Computed values

formula	space group	system	theory	result
Mg5Sn4Bi	No. 123	-	r²SCAN	average Bader volume of Mg 8.2 Å^3; average Bader volume of Sn 39.8 Å^3; average Bader volume of Bi 41.0 Å^3
Li3Mn2TaS6	C2/m	-	r²SCAN	ΔE_hull 26 meV per atom; cohesive energy 4.35 eV/atom; density 4.07 g/cm3; E_form (SOC) -1.272 eV/atom
InGa3As4	No. 25	-0.5% biaxial strain in the (010) plane	vdW-DF3-opt2	ΔE vs. the undeformed cell 0.505 meV per atom; mean in-plane stress σ∥ (positive = tensile) -0.658 GPa
Hg2SiS4	No. 121	-	HSE06	calculated E_gap 2.08 eV
Mg3Al	No. 139	-	r²SCAN	Drude plasma energy ħΩ_p 7.98 eV; root-mean-square Fermi velocity 11.6 ×10⁵ m/s; ρ0 × λ 9.27 ×10⁻¹⁶ Ω m²; smallest principal plasma frequency 7.94 eV; maximum plasma energy ħω_p 8.04 eV; ρλ along the most favorable axis 9.21 ×10⁻¹⁶ Ω m²
Te3Se4	No. 166	-	r2SCAN+rVV10	atomic volume 25.9 A^3/atom
Ag2Pb5Cl12	No. 12	-	r2SCAN+rVV10	normalized first moment of the occupied Cl 3p projected density of states about the VBM -2.98 eV
AgTaSb2Te6	No. 147	-	r2SCAN+rVV10	density 7.10 g/cm3; ΔE vs. competing phases 67 meV per atom; cohesive energy 3.36 eV/atom; DOS(EF) 0.34 per eV per atom
CoIn6Sn2	P-62m	-	r²SCAN	Co 3d PDOS at EF (states/eV/Co atom) 0.80; In 5s PDOS at EF (states/eV/In atom) 0.11; In 5p PDOS at EF (states/eV/In atom) 0.20; Sn 5s PDOS at EF (states/eV/Sn atom) 0.071; Sn 5p PDOS at EF (states/eV/Sn atom) 0.30
Ba2SrAs2S6	No. 9	-	HSE06	calculated Eg^dir 3.12 eV
Rb3AgNp2S6	No. 12	-	r2SCAN+rVV10 shifted to the HSE06 gap	calculated onset–gap separation (E_onset − E_gap) 0.01 eV; E_onset (direct absorption, α = 10/μm) 2.53 eV; direct absorption coefficient at 589 nm 0.00 per μm; ideal PCE at 0.5 μm absorber thickness (direct transitions only) 19.6 %
HfNi5As	No. 123	-	MS2	density of states within about 0.2 eV of the Fermi energy 0.485 states/eV per atom